{"formula": "LaCoPtAl5", "sg": "Imm2", "xc": "DFT-r2SCAN", "cell volume V [Å³]": 285.8, "number of formula units Z": 2}
{"formula": "rhombohedral KTaO2", "sg": "R3m", "xc": "DFT-r2SCAN", "unit-cell volume (hexagonal axes, Z = 3) [Å³]": 151.2}
{"formula": "SrCd2SbBi", "sg": "Cm", "xc": "DFT-PBEsol", "volume of the unit cell [Å³]": 305.8, "number of atoms in the cell": 10}
{"formula": "tetragonal Rh3CuIn4", "sg": "P4/mmm", "xc": "DFT-r2SCAN", "volume of the conventional unit cell (8 atoms) [Å³]": 131.7, "volume per atom [Å³]": 16.47}
{"formula": "In2SeS", "sg": "Pmn21", "xc": "r2SCAN+D3(BJ)-ATM+SOC", "cell volume V [Å³]": 452.0, "number of atoms in the cell": 16}
{"formula": "BiInS3", "sg": "Pnma", "xc": "HSE06+D3", "cell volume V [Å³]": 456.2, "number of formula units Z": 4}
{"formula": "Zr4Ta4Se3S", "sg": "I4mm", "xc": "r2SCAN+D3(BJ)", "unit-cell volume [Å³]": 467.5, "number of formula units Z": 2, "volume per atom [Å³]": 19.48}
{"formula": "cubic Na2LiSb", "sg": "F-43m", "xc": "DFT-PBE", "cell volume (Z = 4) [Å³]": 374.9}
{"formula": "monoclinic Hg3STeSe", "sg": "Cc", "xc": "Stillinger-Weber (force field)", "unit cell volume [Å³]": 690.2, "number of atoms in the cell": 24}
{"formula": "tetragonal FeRh12Pt3", "sg": "P4/mmm", "xc": "DFT-r2SCAN", "unit cell volume [Å³]": 223.2, "number of atoms in the cell": 16, "volume per atom [Å³]": 13.95}
{"formula": "orthorhombic HfZr5In6", "sg": "Immm", "xc": "DFT-r2SCAN", "conventional cell volume (24 atoms) [Å³]": 523.9, "volume per atom [Å³]": 21.83}
{"formula": "AlAsO4", "sg": "C2221", "xc": "DFT-r2SCAN", "conventional cell volume [Å³]": 363.9, "number of atoms in the cell": 24, "volume per atom [Å³]": 15.16}
{"formula": "tetragonal Hf2PdH2", "sg": "I4/mmm", "xc": "DFT-PBE", "volume of the unit cell [Å³]": 126.1, "number of formula units Z": 2}
{"formula": "tetragonal tricobalt phosphide (Co3P)", "sg": "I-4", "xc": "DFT-r2SCAN", "remark": "doubtful", "unit cell volume [Å³]": 340.5, "number of formula units Z": 8}
{"formula": "monoclinic Cu6Zn2Al", "sg": "C2/m", "xc": "DFT-r2SCAN", "cell volume V [Å³]": 219.8, "number of formula units Z": 2}
{"formula": "monoclinic bismuth tellurium iodide (BiTeI)", "sg": "C2/m", "xc": "rVV10", "cell volume V (Z = 4) [Å³]": 458.6}
{"formula": "tetragonal CsSnICl2", "sg": "P4/mbm", "xc": "r2SCAN+rVV10", "conventional cell volume [Å³]": 368.5, "number of formula units Z": 2}
{"formula": "La2Ni4GeSb3", "sg": "P-4m2", "xc": "DFT-r2SCAN", "unit cell volume (10 atoms) [Å³]": 193.9}
{"formula": "cubic LiNi2Si", "sg": "Fm-3m", "xc": "DFT-HSE06", "unit cell volume (16 atoms) [Å³]": 164.9}
{"formula": "tetragonal LaPdInGa2", "sg": "I-4m2", "xc": "DFT (LDA)", "cell volume [Å³]": 198.5, "number of formula units Z": 2}
{"formula": "monoclinic Li4Nb4SO7", "sg": "Cm", "xc": "DFT-r2SCAN", "unit cell volume [Å³]": 332.1, "number of formula units Z": 2, "volume per atom [Å³]": 10.38}
{"formula": "hexagonal InCu", "sg": "P6_3/mmc", "xc": "DFT-PBEsol", "cell volume [Å³]": 73.00, "number of atoms in the cell": 4, "volume per atom [Å³]": 18.25}
{"formula": "inverse spinel dizinc stannate", "sg": "Imma", "xc": "DFT-r2SCAN", "cell volume V [Å³]": 324.2, "number of atoms in the cell": 28}
{"formula": "anti-K2NiF4-type Ca4As2O", "xc": "DFT-r2SCAN", "unit cell volume (14 atoms) [Å³]": 318.5}
{"formula": "rhombohedral Sn7STe6", "sg": "R-3m", "xc": "DFT (LDA)", "unit-cell volume (hexagonal axes) [Å³]": 1232, "number of formula units Z": 3, "volume per atom [Å³]": 29.33}
{"formula": "Pm8Al3N6", "sg": "P21/m", "xc": "DFT-r2SCAN", "unit cell volume (34 atoms) [Å³]": 633.4}
{"formula": "orthorhombic aluminum orthotantalate (AlTaO4)", "sg": "Cmmm", "xc": "DFT-PBEsol", "conventional cell volume [Å³]": 124.2, "number of atoms in the cell": 12, "volume per atom [Å³]": 10.35}
{"formula": "rhombohedral columbium carbide (NbC)", "sg": "R3m", "xc": "optB88-vdW", "unit cell volume (hexagonal axes) [Å³]": 158.8, "number of atoms in the cell": 12}
{"formula": "triclinic C2H8ClNOSn", "sg": "P-1", "xc": "r2SCAN+D3(BJ)", "unit cell volume (Z = 2) [Å³]": 320.6}
{"formula": "hexagonal Zr2TaSbN4", "sg": "P-6m2", "xc": "DFT-PBEsol", "unit cell volume (8 atoms) [Å³]": 99.82}
{"formula": "tetragonal Mn2CoGa3", "sg": "P4/mmm", "xc": "PET-OMat-S (machine-learned potential)", "conventional cell volume [Å³]": 77.85, "number of atoms in the cell": 6}
{"formula": "rhombohedral Hf2Zr2TiO10", "sg": "R-3m", "xc": "DFT-PBEsol", "conventional cell volume (hexagonal axes) [Å³]": 469.5, "number of formula units Z": 3}